According to MACE-MPA-0+D3(BJ) (machine-learned potential), delafossite CuInO<sub>2</sub> has a conventional cell volume (hexagonal axes) of 168.5 Å³ and a number of formula units Z of 3.
At the r2SCAN level, Y8Ge5As in I-4 shows a unit cell volume of 686.3 Å³ and a number of formula units Z of 2.
According to PET-OMat-S+D3(BJ) (machine-learned potential), CuCoS<sub>2</sub> (copper cobalt sulfide) in P2<sub>1</sub>/m has a volume of the conventional unit cell of 124.1 Å³ and a number of atoms in the cell of 8.
At the rVV10 level, VTe<sub>4</sub> (vanadium telluride) in C2/c shows a cell volume of 1204 Å³ and a number of formula units Z of 8.
According to r2SCAN, Y<sub>5</sub>Ga<sub>2</sub>Si<sub>2</sub> (yttrium gallium silicide) in Cmce has a unit cell volume (36 atoms) of 868.7 Å³.
At the r2SCAN level, MnFe5Al4 in P4/mmm (remark: doubtful) shows a unit cell volume (10 atoms) of 120.5 Å³ and a volume per atom of 12.05 Å³.
According to AM05, 2H-WSe2 in P63/mmc (remark: it relaxed far from the starting structure) has a volume of the unit cell of 189.8 Å³ and a number of atoms in the cell of 6.
At the GFN1-xTB (tight binding) level, ordered Ge<sub>0.2</sub>Si<sub>0.8</sub>C in R3m shows a conventional cell volume (hexagonal axes) of 343.9 Å³ and a number of atoms in the cell of 30.